DFT results

Q: What does DFT-HSE06 give for the tetragonal Ti4HfC5(100) surface (I4/m) (10.3 Å thick)?
A: The density of states within about 0.2 eV of the Fermi level is 0.119 states/eV per atom.